DFT results

| crystal | system | theory | remark | result |
|---|---|---|---|---|
| O$_{0.5714}$In$_{0.1429}$Ga$_{0.1429}$Zn$_{0.1429}$ glass | Cd-for-Zn substitution, averaged over sites | hybrid DFT (HSE06) | this method missed its lab check; a learned potential made the glass | vertical charge transition level above the VBM, charge +1 to 0 1.67 eV; vertical trap depth below the conduction band edge for q = +1 → 0 0.99 eV |
| Al$_{0.5}$N$_{0.5}$ glass | Ni-for-Al substitution, averaged over sites | hybrid DFT (HSE06) | this method missed its lab check in oxides; a learned potential made the glass | vertical charge transition level above the VBM, charge 0 to -1 1.88 eV; vertical trap depth below the conduction band edge for q = 0 → -1 1.64 eV; vertical charge transition level above the VBM, charge -2 to -1 2.08 eV; vertical trap depth below the conduction band edge for q = -2 → -1 1.44 eV |